Computed values

Compound	Space group	Case	Theory	Remark	Midgap formation energy [eV]
Ag3BiO3	I4_1, No. 80	V(O) defect, site 8b at 0.04 0.91 0.66, in equilibrium with the phases into which the crystal would decompose	r2SCAN with HSE06 band edges	further charges may be stable	1.94